With r2SCAN + spin-orbit coupling, we obtain for P2H in No. 12 a valence-band spin splitting Δv of 0.00 meV, an α (VB spin splitting) of 0.00 eV Å, a conduction-band spin splitting Δc of 0.00 meV and a conduction-band spin-splitting coefficient α of 0.00 eV Å.
Calculations on Na3SbTe3 in No. 198 with r2SCAN + spin-orbit coupling yield a valence-band spin splitting Δv of 36 meV and a conduction-band spin splitting Δc of 9 meV.
With r2SCAN + spin-orbit coupling, we obtain for ordered Hg0.25Zn0.75S in No. 31 a valence-band spin splitting Δv of 0.00 meV, an α (VB spin splitting) of 0.05 eV Å and a conduction-band spin splitting Δc of 0.00 meV.
With r2SCAN + spin-orbit coupling, we obtain for RbAlN4H8 in No. 85 a valence-band spin splitting Δv of 0.00 meV, an α (VB spin splitting) of 0.00 eV Å, a conduction-band spin splitting Δc of 0.00 meV and a conduction-band spin-splitting coefficient α of 0.00 eV Å.
Calculations on Ti6Ba2O11N2 in No. 8 with r2SCAN + spin-orbit coupling yield a valence-band spin splitting Δv of 0.00 meV and a conduction-band spin splitting Δc of 0.00 meV.
Calculations on barite-type RbClO4 with r2SCAN + spin-orbit coupling yield a valence-band spin splitting Δv of 0.00 meV, an α (VB spin splitting) of 0.00 eV Å, a conduction-band spin splitting Δc of 0.00 meV and a conduction-band spin-splitting coefficient α of 0.00 eV Å.
With r2SCAN + spin-orbit coupling, we obtain for C26H26O8 in No. 2 a valence-band spin splitting Δv of 0.00 meV, an α (VB spin splitting) of 0.00 eV Å, a conduction-band spin splitting Δc of 0.00 meV and a conduction-band spin-splitting coefficient α of 0.00 eV Å.
Calculations on Rb2H2Cl3F in No. 42 with r2SCAN + spin-orbit coupling yield a valence-band spin splitting Δv of 0.00 meV and a conduction-band spin splitting Δc of 0.00 meV.
With r2SCAN + spin-orbit coupling, we obtain for BaAg2SiSe2S2 in C2 a valence-band spin splitting Δv of 0.00 meV, a conduction-band spin splitting Δc of 0.00 meV and a conduction-band spin-splitting coefficient α of 0.08 eV Å.
Calculations on C11H7BF9N3 in No. 4 with r2SCAN + spin-orbit coupling yield a valence-band spin splitting Δv of 0.00 meV and a conduction-band spin splitting Δc of 0.00 meV.
Calculations on C2H4K2N8O2 in No. 14 with r2SCAN + spin-orbit coupling yield a valence-band spin splitting Δv of 0.00 meV, an α (VB spin splitting) of 0.00 eV Å, a conduction-band spin splitting Δc of 0.00 meV and a conduction-band spin-splitting coefficient α of 0.00 eV Å.
With r2SCAN + spin-orbit coupling, we obtain for RbSbP2S6 in No. 4 a valence-band spin splitting Δv of 0.00 meV, an α (VB spin splitting) of 0.07 eV Å, a conduction-band spin splitting Δc of 33 meV and a conduction-band spin-splitting coefficient α of 0.21 eV Å.
Calculations on ScCaRbBr6 in No. 163 with r2SCAN + spin-orbit coupling yield a valence-band spin splitting Δv of 0.00 meV, an α (VB spin splitting) of 0.00 eV Å, a conduction-band spin splitting Δc of 0.00 meV and a conduction-band spin-splitting coefficient α of 0.00 eV Å.
Calculations on C8H24AlGe2P in P-1 with r2SCAN + spin-orbit coupling yield a valence-band spin splitting Δv of 0.00 meV, an α (VB spin splitting) of 0.00 eV Å, a conduction-band spin splitting Δc of 0.00 meV and a conduction-band spin-splitting coefficient α of 0.00 eV Å.
With r2SCAN + spin-orbit coupling, we obtain for Sr3SiO5 in P4/ncc a valence-band spin splitting Δv of 0.00 meV, an α (VB spin splitting) of 0.00 eV Å, a conduction-band spin splitting Δc of 0.00 meV and a conduction-band spin-splitting coefficient α of 0.00 eV Å.
With r2SCAN + spin-orbit coupling, we obtain for ScCaRbCl6 in No. 163 a valence-band spin splitting Δv of 0.00 meV, an α (VB spin splitting) of 0.00 eV Å, a conduction-band spin splitting Δc of 0.00 meV and a conduction-band spin-splitting coefficient α of 0.00 eV Å.
With r2SCAN + spin-orbit coupling, we obtain for skutterudite Ir2Sn3Se3 a valence-band spin splitting Δv of 0.00 meV, an α (VB spin splitting) of 0.00 eV Å, a conduction-band spin splitting Δc of 0.00 meV and a conduction-band spin-splitting coefficient α of 0.00 eV Å.
Calculations on GaTeI7 in No. 7 with r2SCAN + spin-orbit coupling yield a valence-band spin splitting Δv of 56 meV, an α (VB spin splitting) of 0.42 eV Å and a conduction-band spin splitting Δc of 72 meV.
Calculations on FrY(SeO4)2 in P-3 with r2SCAN + spin-orbit coupling yield a valence-band spin splitting Δv of 0.00 meV, an α (VB spin splitting) of 0.00 eV Å, a conduction-band spin splitting Δc of 0.00 meV and a conduction-band spin-splitting coefficient α of 0.00 eV Å.
Calculations on Zr3Sr4O10 in No. 61 with r2SCAN + spin-orbit coupling yield a valence-band spin splitting Δv of 0.00 meV, an α (VB spin splitting) of 0.00 eV Å, a conduction-band spin splitting Δc of 0.00 meV and a conduction-band spin-splitting coefficient α of 0.00 eV Å.
With r2SCAN + spin-orbit coupling, we obtain for Ba(OH)2·3H2O in No. 62 a valence-band spin splitting Δv of 0.00 meV, an α (VB spin splitting) of 0.00 eV Å, a conduction-band spin splitting Δc of 0.00 meV and a conduction-band spin-splitting coefficient α of 0.00 eV Å.
With r2SCAN + spin-orbit coupling, we obtain for Sr2B5O10H in No. 14 a valence-band spin splitting Δv of 0.00 meV, an α (VB spin splitting) of 0.00 eV Å, a conduction-band spin splitting Δc of 0.00 meV and a conduction-band spin-splitting coefficient α of 0.00 eV Å.
With r2SCAN + spin-orbit coupling, we obtain for Ca3Al3TaSi2O14 in P321 a valence-band spin splitting Δv of 11 meV and a conduction-band spin splitting Δc of 1 meV.
With r2SCAN + spin-orbit coupling, we obtain for AuHF6 in No. 5 a valence-band spin splitting Δv of 77 meV and a conduction-band spin splitting Δc of 3 meV.
With r2SCAN + spin-orbit coupling, we obtain for monticellite (MgCaSiO4) a valence-band spin splitting Δv of 0.00 meV, an α (VB spin splitting) of 0.00 eV Å, a conduction-band spin splitting Δc of 0.00 meV and a conduction-band spin-splitting coefficient α of 0.00 eV Å.
Calculations on C14H10Cl2N2 in P21/c with r2SCAN + spin-orbit coupling yield a valence-band spin splitting Δv of 0.00 meV, an α (VB spin splitting) of 0.00 eV Å, a conduction-band spin splitting Δc of 0.00 meV and a conduction-band spin-splitting coefficient α of 0.00 eV Å.
Calculations on WYO4Br in No. 2 with r2SCAN + spin-orbit coupling yield a valence-band spin splitting Δv of 0.00 meV, an α (VB spin splitting) of 0.00 eV Å, a conduction-band spin splitting Δc of 0.00 meV and a conduction-band spin-splitting coefficient α of 0.00 eV Å.
With r2SCAN + spin-orbit coupling, we obtain for ScPaCa2P4 in No. 10 a valence-band spin splitting Δv of 0.00 meV, an α (VB spin splitting) of 0.00 eV Å, a conduction-band spin splitting Δc of 0.00 meV and a conduction-band spin-splitting coefficient α of 0.00 eV Å.
With r2SCAN + spin-orbit coupling, we obtain for La2AtBr5 in No. 6 a valence-band spin splitting Δv of 2 meV, an α (VB spin splitting) of 0.12 eV Å and a conduction-band spin splitting Δc of 1 meV.
With r2SCAN + spin-orbit coupling, we obtain for wurtz-stannite HgCu2SiSe4 a valence-band spin splitting Δv of 0.00 meV, an α (VB spin splitting) of 0.16 eV Å, a conduction-band spin splitting Δc of 0.00 meV and a conduction-band spin-splitting coefficient α of 0.17 eV Å.
With r2SCAN + spin-orbit coupling, we obtain for Cs2P2Se6 in No. 71 a valence-band spin splitting Δv of 0.00 meV, an α (VB spin splitting) of 0.00 eV Å, a conduction-band spin splitting Δc of 0.00 meV and a conduction-band spin-splitting coefficient α of 0.00 eV Å.
Calculations on α-ZrNCl with r2SCAN + spin-orbit coupling yield a valence-band spin splitting Δv of 0.00 meV, an α (VB spin splitting) of 0.00 eV Å, a conduction-band spin splitting Δc of 0.00 meV and a conduction-band spin-splitting coefficient α of 0.00 eV Å.